Simulation summary

Formula	Symmetry	Functional	Remark	Net magnetic moment [μB/formula unit]
MnSb2Se5	No. 143	r²SCAN+rVV10	the magnetic order is undecided	2.99
titanium vanadium oxide (Ti3VO8)	No. 115	RPBE	another spin order may be lower	1.00
AsSTh	No. 129	r2SCAN meta-GGA	-	0.00
intermetallic MnCo2Zn3	No. 65	BEEF-vdW	another spin order may be lower	5.42
GeN2Sr	No. 14	DFT (PBE)	-	0.00
Sc2SiSe	R-3m	r2SCAN meta-GGA	-	0.00
calcium vanadium oxide (Ca6VO8)	No. 225	HSE06 hybrid DFT	the magnetic order is undecided	0.00
BiLaSiV3	No. 166	r2SCAN meta-GGA	the magnetic order is undecided	1.0
calcium hydride (CaH)	No. 129	rev-vdW-DF2	-	0.00
rubidium lithium indium iodide (Rb2LiInI6)	No. 79	r²SCAN+rVV10	-	0.00
UPS	P4/nmm	DFT (PBEsol)	-	1.94
calcium tantalum oxide (Ca4Ta2O9)	No. 165	r2SCAN meta-GGA	-	0.00